First-principles data

orthorhombic Mg1 N4 Ti3 (Cmmm, No. 65); linear response in PBEsol; electron-phonon coupling λ 0.52
cubic Cd1 La6 Y1 (Fm-3m, No. 225); linear response in PBEsol; electron-phonon coupling λ 1.06